First-principles data

InSnF3 (P21/m) by r²SCAN+rVV10 -> hole density of states mass 2.1 m_e, effective density of valence states at 300 K 7.5e+19 per cm³, distance to the next valence band 1.53 eV
triclinic Ba1 F8 Sn2 Zn1 (P-1) by r²SCAN+rVV10 -> hole density of states mass 4.2 m_e, effective density of valence states at 300 K 2.2e+20 per cm³, distance to the next valence band 0.94 eV